| Compound | Symmetry | Functional | Result |
|---|---|---|---|
| WC-type niobium nitride | - | PET-OMAD-S (machine-learned potential) | unit-cell volume 21.34 Å³; number of atoms in the cell 2; volume per atom 10.67 Å³ |
| HfAuZn2 | No. 216 | PBEsol | unit-cell volume 262.2 Å³; number of atoms in the cell 16; volume per atom 16.39 Å³ |
| ordered Hg0.5Zn0.5Te | No. 33 | r2SCAN+rVV10 | unit-cell volume (16 atoms) 498.9 Å³; volume per atom 31.18 Å³ |
| LaRu | No. 194 | r2SCAN | unit-cell volume (Z = 2) 102.1 Å³ |
| half-Heusler lanthanum platinum bismuthide | - | PBEsol | unit-cell volume (12 atoms) 323.5 Å³ |
| ordered Ta0.25Nb0.75Ni | No. 107 | SevenNet-l3i5 (machine-learned potential) | unit-cell volume 232.5 Å³; number of atoms in the cell 16; volume per atom 14.53 Å³ |
| TiRh2Ni | No. 123 | r2SCAN | unit-cell volume (Z = 1) 52.72 Å³ |
| zinc selenide | - | r2SCAN | unit-cell volume 182.1 Å³; number of atoms in the cell 8 |
| B1 strontium oxide | - | TPSS | unit-cell volume (Z = 4) 139.1 Å³ |
| Cr2Se9 | No. 15 | r2SCAN+rVV10 | unit-cell volume 1102 Å³; number of formula units Z 4; volume per atom 25.05 Å³ |
| Ba3LaAlSiO8 | Pc | r2SCAN | unit-cell volume 436.5 Å³; number of atoms in the cell 28 |
| KLaHf2O6 | No. 11 | HSE06 | unit-cell volume 276.0 Å³; number of formula units Z 2 |